First-principles data

Crystal, Functional, Remark, Calculated electronic band gap ignoring tail states [eV]
amorphous Ge39Si8Te31.3Se21.7, DFT-HSE06, a learned potential made the glass, 1.576
a-Ge₂₃Si₁₆As₇Se₂₉.₇S₂₄.₃, DFT-HSE06, a learned potential made the glass, 2.435